According to DFT (r2SCAN), BeCu₂SiTe₄ (Pc) has a unit cell volume (Z = 2) of 401.1 Å³.

At the DFT (r2SCAN) level, TlSc₂C (P3̄m1) shows a unit cell volume of 74.32 Å³ and a number of atoms in the cell of 4.

According to PET-OMat-S (machine-learned potential), indium(I) chloride (P6₃/mmc) has a unit cell volume (4 atoms) of 164.5 Å³.

At the r2SCAN+D3(BJ)-ATM level, NbV (Cmmm) shows a unit cell volume of 62.40 Å³, a number of atoms in the cell of 4 and a volume per atom of 15.60 Å³.